Computed values

- GaP [R-3m]: AM05 unit-cell volume (hexagonal axes, Z = 6) 248.0 Å³
- TiPt2Se3Te3 [P31m]: rev-vdW-DF2 unit-cell volume (9 atoms) 215.9 Å³, volume per atom 23.98 Å³
- Na3Mg2SbS6 [C2/m]: r2SCAN unit-cell volume (24 atoms) 482.2 Å³
- K₂SnH₆ [Fm-3m]: PBEsol unit-cell volume 524.3 Å³, number of formula units Z 4
- Ti2VAlC2 [P3m1]: r2SCAN unit-cell volume 144.4 Å³, number of formula units Z 2
- Sc12C5S7 [P-31m]: r2SCAN unit-cell volume 377.8 Å³, number of atoms in the cell 24, volume per atom 15.74 Å³
- Sm8Si4O14Te5Se [I41/amd]: r²SCANh unit-cell volume (128 atoms) 2211 Å³, volume per atom 17.27 Å³
- TeSe2 [C2]: PET-OMAD-S+D3(BJ) (machine-learned potential) (remark: doubtful: it relaxed to a cell whose proportions differ from the given one's by over 8%) unit-cell volume 145.7 Å³, number of formula units Z 2, volume per atom 24.29 Å³
- CdNbPd₂ [P4/mmm]: PBEsol unit-cell volume 64.41 Å³, number of atoms in the cell 4
- CaOCl [C2/m]: r2SCAN unit-cell volume (12 atoms) 243.9 Å³, volume per atom 20.32 Å³
- K₂CoH₇ [Imm2]: PBE unit-cell volume (Z = 2) 274.6 Å³, volume per atom 13.73 Å³
- NaPt₂B₂ [Fddd]: r2SCAN unit-cell volume (Z = 8) 595.2 Å³
- MoGe₂P₆ [P-1]: r²SCAN+rVV10 unit-cell volume 156.2 Å³, number of formula units Z 1, volume per atom 17.36 Å³
- Cu₂NbSbO₆ [R-3]: SevenNet-0 (machine-learned potential) unit-cell volume (hexagonal axes, 30 atoms) 347.5 Å³
- trirutile FeTa₂O₆: r²SCAN+U unit-cell volume (Z = 2) 209.3 Å³
- In₂Ga₃Sb₅ [R3m]: PET-OMAD-S (machine-learned potential) unit-cell volume (hexagonal axes) 928.0 Å³, number of atoms in the cell 30, volume per atom 30.93 Å³
- Cd₂SbAs [P2₁2₁2₁]: r²SCAN+rVV10 unit-cell volume 418.1 Å³, number of formula units Z 4
- Rb2AgInF6 [Fm-3m]: PET-OMAD-S (machine-learned potential) unit-cell volume 704.7 Å³, number of atoms in the cell 40
- monoclinic InVO₄ [C2/m]: HSE06 unit-cell volume (48 atoms) 661.2 Å³
- Cs3Mg2Cl7 [I4/mmm]: r²SCAN+rVV10 unit-cell volume 684.5 Å³, number of formula units Z 2
- Rb₂SnBrI₃ [I4mm]: PET-OMat-S (machine-learned potential) unit-cell volume (Z = 2) 713.0 Å³, volume per atom 50.93 Å³
- SrB₆ [Pm-3m]: vdW-DF-C09 unit-cell volume 74.57 Å³, number of formula units Z 1
- HfNb₂Ge₂ [P4/mbm]: r2SCAN unit-cell volume (10 atoms) 172.5 Å³, volume per atom 17.25 Å³
- Ca2FePtO6 [P21/c]: r²SCAN+U unit-cell volume 227.8 Å³, number of formula units Z 2, volume per atom 11.39 Å³
- RuNiSi [F-43m]: LDA unit-cell volume 158.6 Å³, number of atoms in the cell 12, volume per atom 13.22 Å³
- Ag₁₆PbMg₇Ge₈Se₃₂ [P-4]: HSEsol unit-cell volume (64 atoms) 1629 Å³, volume per atom 25.45 Å³
- CdAsO2Cl [P21/m]: PBEsol unit-cell volume (Z = 2) 166.2 Å³
- ScTiP [P4/nmm]: HSE06 unit-cell volume 98.92 Å³, number of formula units Z 2, volume per atom 16.49 Å³
- orthorhombic perovskite YScO₃: PBEsol unit-cell volume (20 atoms) 241.9 Å³, volume per atom 12.09 Å³
- Cs₄MgBr₆ [P4/mnc]: r2SCAN unit-cell volume 928.4 Å³, number of formula units Z 2
- Ag2AuAs [Cmcm]: PBE unit-cell volume 336.0 Å³, number of formula units Z 4
- Cu₂ZnSiS₃Te [Cm]: PET-OMAD-S+D3(BJ) (machine-learned potential) unit-cell volume (Z = 2) 299.2 Å³